Simulation summary

Within r²SCAN, CaRhSi$_{4}$ (space group C2/m, monoclinic) is found to have a volume of 18 Å³/atom.
A (100)-oriented surface of Au$_{3}$In$_{4}$Sn$_{2}$ (space group I$\bar{4}$m2, tetragonal) (7.0 Å thick film) was studied in r²SCAN (remark: doubtful: the cell's symmetry or starting geometry may have kept it from a lower structure), where its distance between the film's outermost nuclei equals 5.029 Å.
Within BEEF-vdW, Hf2ZrMoC4 (space group Pmmm) is found to have a volume of 12 Å³/atom.
Ag$_{2}$HgS$_{3}$SeSi (space group Cm, monoclinic) was studied in DD-r²SCANH with spin-orbit coupling, where its calculated band gap equals 1.5 eV.
Within r²SCAN with HSE06 band edges, chlorine substituting for sulfur ($\mathrm{Cl_{S}}$) in CaCuFS (space group P4/nmm, tetragonal) (in the growth regime where the defect forms most readily) (remark: further charges may be stable) is found to have a formation energy with Fermi level at valence band top (charge +1) of 0.45 eV and a formation energy with Fermi level at valence band top (charge -1) of 4.85 eV.
Sr2SnTe3Se (space group Ama2) was studied in r²SCAN+rVV10, where its calculated band gap equals 1.6 eV.
Mg$_{8}$S$_{16}$Si$_{3}$Ti (space group Pm, monoclinic) was studied in r²SCAN, where its mean electron mass equals 2.91 m_e.
LaY2As3 (space group Immm) was studied in r²SCAN+rVV10, where its volume equals 26 Å³/atom.
Within r²SCAN, Ag2Mg2AsO6 (space group C2/m) is found to have an elastic constant (C11) of 218 GPa, an elastic constant (C12) of 62.3 GPa, an elastic constant (C13) of 39.8 GPa, an elastic constant (C22) of 210 GPa, an elastic constant (C23) of 34.4 GPa and an elastic constant (C33) of 252 GPa.
Within HSE06, as a correction to r²SCAN+rVV10, the (110) surface of Ag2InGaTe2Se2 (space group C2) is found to have a surface ionisation energy by HSE06 of 5.66 eV and a surface electron affinity by HSE06 at the most stable face of 4.42 eV.
Within r²SCAN+U+rVV10, KLiFe2Cl8 (space group C2/m) is found to have a nearest neighbours (Fe–Cl) of 2.19 Å, a nearest neighbours (Li–Cl) of 2.49 Å and a nearest neighbours (K–Cl) of 3.14 Å.
Sn on Bi's site in ErBi2O4Cl (space group P4/mmm) was studied in r²SCAN with HSE06 band edges (remark: 4f levels left out), where its transition level above valence band (+1/0) equals 1.26 eV, its transition level below conduction band (+1/0) equals 1.19 eV, its transition level above valence band (0/-1) equals 1.73 eV and its transition level below conduction band (0/-1) equals 0.72 eV.
Within r²SCAN, AgCs$_{2}$Cu$_{2}$F$_{7}$ (space group I4/mmm, tetragonal) is found to have a nearest neighbours (Cu–F) of 1.87 Å, a nearest neighbours (Ag–F) of 2.76 Å and a nearest neighbours (Cs–F) of 2.97 Å.
Within r²SCAN, WCrIr6 (space group P4/mmm) is found to have a mean Bader basin volume (W) of 11.8 Å³, a mean Bader basin volume (Cr) of 9.0 Å³ and a mean Bader basin volume (Ir) of 15.5 Å³.
A neutral missing oxygen atom ($\mathrm{v_{O}}$) in NiO$_{6}$SrTe (space group P312, trigonal) (simulation box of 27 atoms) was studied in PBEsol, where its net spin moment of the cell equals 2 μB and its largest spin moment on one atom equals 0.708 μB.
Within r²SCAN, Ba$_{2}$Hg$_{5}$In (space group Pmmn, orthorhombic) is found to have a shear modulus of 9 GPa and a Young's modulus of 25 GPa.
Within r²SCAN+rVV10, F$_{6}$H$_{6}$O$_{2}$Zr (space group C2/c, monoclinic) is found to have a calculated band gap of 7.1 eV.
Within HSE06, Ba$_{2}$Se$_{3}$Zn (space group Pnma, orthorhombic) is found to have an electronic permittivity of 5.45, a refractive index of 2.34, a birefringence of 0.056, a reflectance below the gap of 0.160 and an electronic polarisability of 25.2 Å³ per formula unit.
Within r²SCAN+U, FeNiO$_{4}$Sn (space group Imma, orthorhombic) is found to have a volume of 12 Å³/atom.
Within HSE06, KAg2PSe3S (space group Cm) is found to have a calculated least direct gap of 1.87 eV and a calculated band gap with spin-orbit coupling of 1.48 eV.
Within r²SCAN+rVV10, the iron diphosphide (101)/cubic cadmium sulfide (100) interface is found to have a work of separation of 1.62 J/m², a shortest distance across of 2.10 Å and an interface dipole of -1.34 eV.
Within r²SCAN, V dissolved in Al at 500 K is found to have a volume added per dissolved atom of -3.06 Å³.
Within PBEsol, Cd$_{2}$InNaSSe$_{3}$ (space group Cm, monoclinic) (remark: doubtful) is found to have a static permittivity of 10.
chalcopyrite zinc germanium arsenide (temperature: 300, mass of: Zn, mass: 24.3) was studied in Boltzmann equation in the hybrid HSE06, with Zn's mass set to 24.3, where its mean lattice thermal conductivity at 300 K by the Boltzmann equation in HSE06, with one element's mass changed equals 29.92 W/(m K), its lattice thermal conductivity in its best direction at 300 K by the Boltzmann equation in HSE06, with one element's mass changed equals 31.46 W/(m K), its lattice thermal conductivity in its worst direction at 300 K by the Boltzmann equation in HSE06, with one element's mass changed equals 29.15 W/(m K), its ratio of the best direction's lattice thermal conductivity to the worst's at 300 K by the Boltzmann equation in HSE06, with one element's mass changed equals 1.08, its mean lattice thermal conductivity with one isotope of each element at 300 K by the Boltzmann equation in HSE06, with one element's mass changed equals 30.75 W/(m K) and its mean width of the phonons, as a share of their frequency, at 300 K by the Boltzmann equation in HSE06, with one element's mass changed equals 0.48 %.